DFT results

When hexagonal CoCsCl₃ [#194] is calculated with r2SCAN+U+rVV10, the single-axis rms displacement u_rms (Cs, 298 K) is 0.152 Å, the single-axis rms displacement u_rms (Co, 298 K) is 0.122 Å and the single-axis rms displacement u_rms (Cl, 298 K) is 0.132 Å.
We ran r2SCAN+rVV10 on rhombohedral GdTlSe₂ [#166] and found that its single-axis rms displacement u_rms (Tl, 298 K) is 0.151 Å, its single-axis rms displacement u_rms (Gd, 298 K) is 0.095 Å and its single-axis rms displacement u_rms (Se, 298 K) is 0.100 Å.
When SrLaAuTe3 [Pnma] is calculated with r2SCAN+rVV10, the single-axis rms displacement u_rms (Sr, 298 K) is 0.131 Å, the single-axis rms displacement u_rms (La, 298 K) is 0.106 Å, the single-axis rms displacement u_rms (Au, 298 K) is 0.176 Å and the single-axis rms displacement u_rms (Te, 298 K) is 0.114 Å.
When olivine LiFeAsO4 [Pnma] is calculated with r2SCAN+U, the single-axis rms displacement u_rms (Li, 298 K) is 0.153 Å, the single-axis rms displacement u_rms (Fe, 298 K) is 0.079 Å, the single-axis rms displacement u_rms (As, 298 K) is 0.071 Å and the single-axis rms displacement u_rms (O, 298 K) is 0.095 Å.
We ran r2SCAN+U+rVV10 on rhombohedral Co₃TeO₈ [#166] and found that its single-axis rms displacement u_rms (Co, 298 K) is 0.069 Å, its single-axis rms displacement u_rms (Te, 298 K) is 0.070 Å and its single-axis rms displacement u_rms (O, 298 K) is 0.080 Å.
When monoclinic PtMn₂Se₆ [#12] is calculated with r2SCAN+rVV10, the single-axis rms displacement u_rms (Mn, 298 K) is 0.095 Å, the single-axis rms displacement u_rms (Pt, 298 K) is 0.083 Å and the single-axis rms displacement u_rms (Se, 298 K) is 0.097 Å.
When rhombohedral ordered Sn₀.₇₅Ge₀.₂₅Te [#160] is calculated with r2SCAN+rVV10, the single-axis rms displacement u_rms (Sn, 298 K) is 0.125 Å, the single-axis rms displacement u_rms (Ge, 298 K) is 0.136 Å and the single-axis rms displacement u_rms (Te, 298 K) is 0.113 Å.
We ran r²SCAN on trigonal RuRhCaO₆ [#163] and found that its single-axis rms displacement u_rms (Ca, 298 K) is 0.093 Å, its single-axis rms displacement u_rms (Rh, 298 K) is 0.077 Å, its single-axis rms displacement u_rms (Ru, 298 K) is 0.076 Å and its single-axis rms displacement u_rms (O, 298 K) is 0.095 Å.
When monoclinic RhCa₂SbO₆ [#14] is calculated with r²SCAN, the single-axis rms displacement u_rms (Ca, 298 K) is 0.078 Å, the single-axis rms displacement u_rms (Rh, 298 K) is 0.051 Å, the single-axis rms displacement u_rms (Sb, 298 K) is 0.052 Å and the single-axis rms displacement u_rms (O, 298 K) is 0.080 Å.
When cubic Co₃Se₄ is calculated with r²SCAN, the single-axis rms displacement u_rms (Co, 298 K) is 0.073 Å and the single-axis rms displacement u_rms (Se, 298 K) is 0.073 Å.
When Al₂Ti₅C₃ MAX phase is calculated with r²SCAN, the single-axis rms displacement u_rms (Ti, 298 K) is 0.053 Å, the single-axis rms displacement u_rms (Al, 298 K) is 0.086 Å and the single-axis rms displacement u_rms (C, 298 K) is 0.060 Å.
When spinel FeCo₂S₄ is calculated with r²SCAN, the single-axis rms displacement u_rms (Co, 298 K) is 0.065 Å, the single-axis rms displacement u_rms (Fe, 298 K) is 0.079 Å and the single-axis rms displacement u_rms (S, 298 K) is 0.073 Å.
We ran r²SCAN on HoBi2O4Br [P4/mmm] and found that its single-axis rms displacement u_rms (Ho, 298 K) is 0.076 Å, its single-axis rms displacement u_rms (Bi, 298 K) is 0.074 Å, its single-axis rms displacement u_rms (O, 298 K) is 0.084 Å and its single-axis rms displacement u_rms (Br, 298 K) is 0.120 Å.
When rock-salt HfN [#225] is calculated with r²SCAN, the single-axis rms displacement u_rms (Hf, 298 K) is 0.055 Å and the single-axis rms displacement u_rms (N, 298 K) is 0.062 Å.
We ran r²SCAN on calcite-type GaBO₃ and found that its single-axis rms displacement u_rms (Ga, 298 K) is 0.057 Å, its single-axis rms displacement u_rms (B, 298 K) is 0.061 Å and its single-axis rms displacement u_rms (O, 298 K) is 0.064 Å.
When monoclinic ZrPbSr₂O₆ [#14] is calculated with r²SCAN, the single-axis rms displacement u_rms (Sr, 298 K) is 0.087 Å, the single-axis rms displacement u_rms (Pb, 298 K) is 0.058 Å, the single-axis rms displacement u_rms (Zr, 298 K) is 0.060 Å and the single-axis rms displacement u_rms (O, 298 K) is 0.092 Å.
We ran r²SCAN on monoclinic CuP₂ [#14] and found that its single-axis rms displacement u_rms (Cu, 298 K) is 0.101 Å and its single-axis rms displacement u_rms (P, 298 K) is 0.075 Å.
We ran r²SCAN on BaZnGe [P63/mmc] and found that its single-axis rms displacement u_rms (Ba, 298 K) is 0.108 Å, its single-axis rms displacement u_rms (Zn, 298 K) is 0.103 Å and its single-axis rms displacement u_rms (Ge, 298 K) is 0.104 Å.
When monoclinic LiPr₂C₂N₄F₃ [#15] is calculated with r²SCAN, the single-axis rms displacement u_rms (Li, 298 K) is 0.164 Å, the single-axis rms displacement u_rms (Pr, 298 K) is 0.072 Å, the single-axis rms displacement u_rms (C, 298 K) is 0.085 Å, the single-axis rms displacement u_rms (N, 298 K) is 0.100 Å and the single-axis rms displacement u_rms (F, 298 K) is 0.098 Å.
We ran r2SCAN+U on BiNiO3 [P-1] and found that its single-axis rms displacement u_rms (Bi, 298 K) is 0.069 Å, its single-axis rms displacement u_rms (Ni, 298 K) is 0.070 Å and its single-axis rms displacement u_rms (O, 298 K) is 0.080 Å.
We ran r²SCAN on monoclinic Zn₃As₂O₈ [#14] and found that its single-axis rms displacement u_rms (Zn, 298 K) is 0.097 Å, its single-axis rms displacement u_rms (As, 298 K) is 0.074 Å and its single-axis rms displacement u_rms (O, 298 K) is 0.104 Å.
We ran r2SCAN+rVV10 on tetragonal InCd₂AgSe₄ [#121] and found that its single-axis rms displacement u_rms (Ag, 298 K) is 0.193 Å, its single-axis rms displacement u_rms (Cd, 298 K) is 0.154 Å, its single-axis rms displacement u_rms (In, 298 K) is 0.131 Å and its single-axis rms displacement u_rms (Se, 298 K) is 0.135 Å.
We ran r²SCAN on tetragonal CeNF [#129] and found that its single-axis rms displacement u_rms (Ce, 298 K) is 0.063 Å, its single-axis rms displacement u_rms (N, 298 K) is 0.078 Å and its single-axis rms displacement u_rms (F, 298 K) is 0.103 Å.
When tetragonal TiCu₄S₄ [#121] is calculated with r²SCAN, the single-axis rms displacement u_rms (Cu, 298 K) is 0.114 Å, the single-axis rms displacement u_rms (Ti, 298 K) is 0.071 Å and the single-axis rms displacement u_rms (S, 298 K) is 0.090 Å.
When rhombohedral MoNiF₆ [#148] is calculated with r2SCAN+U, the single-axis rms displacement u_rms (Ni, 298 K) is 0.088 Å, the single-axis rms displacement u_rms (Mo, 298 K) is 0.081 Å and the single-axis rms displacement u_rms (F, 298 K) is 0.117 Å.
We ran r²SCAN on tetragonal ScCuOSe [#129] and found that its single-axis rms displacement u_rms (Cu, 298 K) is 0.131 Å, its single-axis rms displacement u_rms (Sc, 298 K) is 0.083 Å, its single-axis rms displacement u_rms (O, 298 K) is 0.081 Å and its single-axis rms displacement u_rms (Se, 298 K) is 0.099 Å.
When tetragonal PdSe [#84] is calculated with r²SCAN, the single-axis rms displacement u_rms (Pd, 298 K) is 0.090 Å and the single-axis rms displacement u_rms (Se, 298 K) is 0.084 Å.
When trigonal Bi₂Mg₂Ba [#164] is calculated with r2SCAN+rVV10, the single-axis rms displacement u_rms (Ba, 298 K) is 0.110 Å, the single-axis rms displacement u_rms (Mg, 298 K) is 0.119 Å and the single-axis rms displacement u_rms (Bi, 298 K) is 0.103 Å.
We ran r2SCAN+U on orthorhombic TaCrSr₄O₈ [#65] and found that its single-axis rms displacement u_rms (Sr, 298 K) is 0.081 Å, its single-axis rms displacement u_rms (Cr, 298 K) is 0.055 Å, its single-axis rms displacement u_rms (Ta, 298 K) is 0.053 Å and its single-axis rms displacement u_rms (O, 298 K) is 0.089 Å.
When orthorhombic Hf₂AgTeO₈ [#65] is calculated with r²SCAN, the single-axis rms displacement u_rms (Ag, 298 K) is 0.078 Å, the single-axis rms displacement u_rms (Hf, 298 K) is 0.064 Å, the single-axis rms displacement u_rms (Te, 298 K) is 0.054 Å and the single-axis rms displacement u_rms (O, 298 K) is 0.083 Å.
We ran r²SCAN on BaB4S7 [Pmn21] and found that its single-axis rms displacement u_rms (Ba, 298 K) is 0.099 Å, its single-axis rms displacement u_rms (B, 298 K) is 0.078 Å and its single-axis rms displacement u_rms (S, 298 K) is 0.077 Å.
We ran r²SCAN on monoclinic CdGeAsP [#9] and found that its single-axis rms displacement u_rms (Cd, 298 K) is 0.121 Å, its single-axis rms displacement u_rms (Ge, 298 K) is 0.092 Å, its single-axis rms displacement u_rms (As, 298 K) is 0.097 Å and its single-axis rms displacement u_rms (P, 298 K) is 0.096 Å.